Calculated properties

With r²SCAN with HSE06 band edges, we obtain for a Sn antisite on the Sr site in orthorhombic perovskite SnSrO3 (space group Pnma) (growth conditions giving the lowest defect formation energy) (remark: further charges may be stable) an E_f(q = +2, EF = E_VBM) of -3.58 eV, an E_f(q = +1, EF = E_VBM) of -0.90 eV and an E_f(q = 0, EF = E_VBM) of 1.26 eV.
With r²SCAN with HSE06 band edges, we obtain for an O antisite on the Cl site in matlockite-type NdOCl (growth conditions giving the lowest defect formation energy) an E_f(q = +1, EF = E_VBM) of -0.03 eV, an E_f(q = 0, EF = E_VBM) of 1.79 eV and an E_f(q = -1, EF = E_VBM) of 4.23 eV.
With r²SCAN with HSE06 band edges, we obtain for substitutional N on the O site in Cs2UO9P2 (space group Pmmn) (2b lattice site, (x, y, z) = (0.25, 0.75, 0.09), growth limit where this defect forms most easily) an E_f(q = 0, EF = E_VBM) of 2.97 eV and an E_f(q = -1, EF = E_VBM) of 5.22 eV.
With r²SCAN with HSE06 band edges, we obtain for substitutional Ba on the K site in K2SnN6H12 (space group R-3) (in equilibrium with the competing phases the host would decompose into) (remark: further charges may be stable) an E_f(q = +1, EF = E_VBM) of -2.29 eV.
Calculations on substitutional As on the S site in Ge2S3 (space group Pnma) (4c position, (x, y, z) = (0.03, 0.25, 0.4), growth chemical potentials minimizing the defect's E_form) with r²SCAN+rVV10 with HSE06 band edges yield an E_f(q = +1, EF = E_VBM) of 0.36 eV and an E_f(q = -1, EF = E_VBM) of 1.72 eV.
Calculations on a missing O atom in ZrPbO3 (space group Amm2) (4e position (0.5, 0.23, 0.15), grown under conditions most conducive to this defect) with r²SCAN with HSE06 band edges (remark: further charges may be stable; By its imaginary polar vibration the perfect crystal would distort at 0 K, and these numbers are for the undistorted form) yield an E_f(q = +2, EF = E_VBM) of -3.08 eV, an E_f(q = +1, EF = E_VBM) of -0.16 eV, an E_f(q = 0, EF = E_VBM) of 2.58 eV, an E_f(q = -1, EF = E_VBM) of 6.25 eV and an E_f(q = -2, EF = E_VBM) of 9.54 eV.
Calculations on a missing N atom in sodalite-type Mg4P6N12S (growth conditions giving the lowest defect formation energy) with r²SCAN with HSE06 band edges yield an E_f(q = +3, EF = E_VBM) of -1.38 eV, an E_f(q = +2, EF = E_VBM) of -0.63 eV, an E_f(q = +1, EF = E_VBM) of -0.24 eV, an E_f(q = 0, EF = E_VBM) of 2.90 eV, an E_f(q = -1, EF = E_VBM) of 6.25 eV and an E_f(q = -2, EF = E_VBM) of 12.49 eV.
Calculations on substitutional Cl on the S site in BaS3 (space group P-421m) (4e position (0.18, 0.68, 0.48), grown under conditions most conducive to this defect) with r²SCAN+rVV10 with HSE06 band edges yield an E_f(q = +1, EF = E_VBM) of 0.72 eV, an E_f(q = 0, EF = E_VBM) of 1.09 eV and an E_f(q = -1, EF = E_VBM) of 2.27 eV.
Calculations on Zn vacancy in Zn5Te4S (space group Imm2) (site 2a at 0 0 0, in the growth that favours it most) with r²SCAN+rVV10 with HSE06 band edges (remark: further charges may be stable) yield an E_f(q = -1, EF = E_VBM) of 1.52 eV and an E_f(q = -2, EF = E_VBM) of 2.19 eV.
Calculations on Mg on Sc's site in ScInS2 (space group R-3m) (in the growth that favours it most) with r²SCAN with HSE06 band edges yield an E_f(q = 0, EF = E_VBM) of 0.68 eV and an E_f(q = -1, EF = E_VBM) of 0.68 eV.
Calculations on substitutional Zr on the Lu site in Lu4Ba3O9 (space group R3) (Wyck. 3a, frac. coords. 0 0 0.3, most defect-favoring growth limit) with r²SCAN with HSE06 band edges (remark: further charges may be stable) yield an E_f(q = +1, EF = E_VBM) of -3.68 eV.
With r²SCAN with HSE06 band edges, we obtain for substitutional Ge on the B site in Ag3BO3 (space group R-3c) (in equilibrium with the competing phases the host would decompose into) an E_f(q = +1, EF = E_VBM) of 1.59 eV, an E_f(q = 0, EF = E_VBM) of 2.64 eV and an E_f(q = -1, EF = E_VBM) of 4.27 eV.
Calculations on interstitial H in ordered Mg0.2Cd0.8S (space group I-4) (growth conditions giving the lowest defect formation energy) with r²SCAN+rVV10 with HSE06 band edges yield an E_f(q = +1, EF = E_VBM) of 0.04 eV and an E_f(q = -1, EF = E_VBM) of 4.18 eV.
Calculations on a Ge antisite on the Si site in ordered Ge0.75Si0.25O2 (space group P3221) (growth conditions giving the lowest defect formation energy) with r²SCAN with HSE06 band edges yield an E_f(q = 0, EF = E_VBM) of 0.27 eV.
Calculations on a missing O atom in Cu2O3 (space group Fdd2) (Wyckoff position 16b (0.02, 0.33, 0.12), chemical potentials fixed by the host's decomposition products) with r²SCAN with HSE06 band edges (remark: further charges may be stable) yield an E_f(q = +2, EF = E_VBM) of -2.01 eV, an E_f(q = +1, EF = E_VBM) of -0.84 eV and an E_f(q = 0, EF = E_VBM) of 0.69 eV.
With r²SCAN+rVV10 with HSE06 band edges, we obtain for substitutional As on the S site in SrS3 (space group Aea2) (Wyck. 4a, frac. coords. 0 0 0.46, most defect-favoring growth limit) (remark: further charges may be stable) an E_f(q = 0, EF = E_VBM) of 0.72 eV and an E_f(q = -1, EF = E_VBM) of 1.63 eV.